Simulation summary

r2SCAN predicts that Ta2Fe5GaB2 (space group P4/mbm) has an absolute value of the nuclear quadrupole coupling constant of gallium of 6.86 MHz, a highest Ga NQR frequency of 3.56 MHz, an electric field gradient Vzz at B of -0.27 ×10²¹ V/m², a η of the EFG at B of 0.25, an absolute value of the nuclear quadrupole coupling constant of boron of 0.269 MHz and a highest B NQR frequency of 0.136 MHz.

r2SCAN gives Ga2MnS4 (space group P-42m, No. 111) an absolute value of the nuclear quadrupole coupling constant of gallium of 2.15 MHz, a highest Ga NQR frequency of 1.20 MHz, an electric field gradient Vzz at S of -10.8 ×10²¹ V/m², a η of the EFG at S of 0.61, an absolute value of the nuclear quadrupole coupling constant of sulfur of 18.2 MHz and a highest S NQR frequency of 9.65 MHz.

r2SCAN predicts that CeLu3Ru3 (space group R3m) has an absolute value of the nuclear quadrupole coupling constant of ruthenium of 146 MHz and a highest Ru NQR frequency of 43.3 MHz.

r2SCAN gives NaHP2O6 (space group C2/c, No. 15) an absolute value of the nuclear quadrupole coupling constant of hydrogen of 0.040 MHz, a highest H NQR frequency of 0.033 MHz, an electric field gradient Vzz at P of -7.84 ×10²¹ V/m² and a η of the EFG at P of 0.51.

r2SCAN predicts that Pt3PdV2 (space group Cmmm, No. 65) has an absolute value of the nuclear quadrupole coupling constant of palladium of 71.5 MHz and a highest Pd NQR frequency of 19.9 MHz.

r2SCAN+rVV10 predicts that RbMnAs (space group P4/nmm) has an absolute value of the nuclear quadrupole coupling constant of manganese of 19.2 MHz, a highest Mn NQR frequency of 5.76 MHz, an electric field gradient Vzz at As of 0.037 ×10²¹ V/m², a η of the EFG at As of 0.00, an absolute value of the nuclear quadrupole coupling constant of arsenic of 0.279 MHz and a highest As NQR frequency of 0.139 MHz.

r2SCAN+rVV10 predicts that C4H10ClNO (space group P-1, No. 2) has an absolute value of the nuclear quadrupole coupling constant of nitrogen of 1.29 MHz, a highest N NQR frequency of 1.10 MHz, an electric field gradient Vzz at Cl of -2.45 ×10²¹ V/m², a η of the EFG at Cl of 0.70, an absolute value of the nuclear quadrupole coupling constant of chlorine of 4.84 MHz and a highest Cl NQR frequency of 2.61 MHz.

r2SCAN+rVV10 predicts that BiSrBaAt (space group R3m, No. 160) has an absolute value of the nuclear quadrupole coupling constant of strontium of 24.8 MHz, a highest Sr NQR frequency of 4.14 MHz, an electric field gradient Vzz at Bi of 11.4 ×10²¹ V/m², a η of the EFG at Bi of 0.00, an absolute value of the nuclear quadrupole coupling constant of bismuth of 116 MHz and a highest Bi NQR frequency of 19.3 MHz.

r2SCAN predicts that GaZnPdRu (space group Pmmm, No. 47) has an absolute value of the nuclear quadrupole coupling constant of palladium of 80.6 MHz, a highest Pd NQR frequency of 22.0 MHz, an electric field gradient Vzz at Zn of 3.26 ×10²¹ V/m², a η of the EFG at Zn of 0.01, an absolute value of the nuclear quadrupole coupling constant of zinc of 9.60 MHz and a highest Zn NQR frequency of 2.88 MHz.

r2SCAN gives RuNiSi (space group Pnma, No. 62) an absolute value of the nuclear quadrupole coupling constant of ruthenium of 40.6 MHz, a highest Ru NQR frequency of 11.2 MHz, an electric field gradient Vzz at Si of -0.96 ×10²¹ V/m² and a η of the EFG at Si of 0.93.

r2SCAN predicts that SnNaRbO3 (space group C2/c, No. 15) has an absolute value of the nuclear quadrupole coupling constant of sodium of 1.35 MHz, a highest Na NQR frequency of 0.677 MHz, an electric field gradient Vzz at Sn of -9.72 ×10²¹ V/m² and a η of the EFG at Sn of 0.71.

r2SCAN predicts that Zr3ScN (space group P21/c, No. 14) has an absolute value of the nuclear quadrupole coupling constant of nitrogen of 0.269 MHz and a highest N NQR frequency of 0.217 MHz.